First-principles data

Compound  Symmetry  System  Theory  Remark  Result
WSSe  P-3m1, #164  -2.4% biaxial strain in the (0001) plane  r2SCAN+D3(BJ)  -  volume 18.5 Å³ per atom
La$_7$Ni$_{16}$  I-42m, #121  -  r²SCAN  -  bulk modulus 106 GPa
Al$_2$VO$_5$  Cmcm, #63  -  r2SCAN+U  the magnetic order is undecided  largest atomic moment 0.79 μB; magnetisation 0.15 T; lead of parallel spins over the best other order 0.0 meV per magnetic atom
TiTeSe  Cm, #8  -  rVV10  -  volume 25.5 Å³ per atom
Na$_3$VP$_3$O$_9$N  P2$_1$3, #198  -  r2SCAN+U  -  bulk modulus 59 GPa
stannite Cu$_2$CdSnTe$_4$  -  -0.8% uniaxial strain along [001]  r2SCAN+rVV10  -  theoretical band gap 0.20 eV
SnGe$_2$Te$_4$  C2/m, #12  -  HSE06  -  theoretical band gap 0.00 eV
Al$_3$BP$_4$  R3m, #160  -  r²SCAN  -  volume 18.4 Å³ per atom
LaYPdCu  F-43m, #216  -  LDA  -  density of states within about 0.4 eV of the Fermi level 0.806 states/eV per atom
LaMn2In2B  P4/mmm  on the lattice of LaRu2In2B  PBEsol+DMFT  -  largest lasting moment of a d shell in the paramagnet 2.553 μB; largest instantaneous moment of a d shell 2.996 μB
Ir$_4$Co$_4$Si$_3$Ge  Pm, #6  -  PET-OMat-S (machine-learned potential)  -  formation energy -0.37 eV per atom
rutile GeO2  P42/mnm  Al on Ge's site next to N on O's site  r²SCAN  -  lowest energy found relative to the nearest pair (charge -2, 3.35 Å apart) -0.69 eV; lowest energy found relative to the nearest pair (charge -2, 3.45 Å apart) -0.68 eV; lowest energy found relative to the nearest pair (charge -2, 3.93 Å apart) -0.74 eV; lowest energy found relative to the nearest pair (charge -2, 4.33 Å apart) -0.64 eV; lowest energy found relative to the nearest pair (charge -2, 4.41 Å apart) -0.74 eV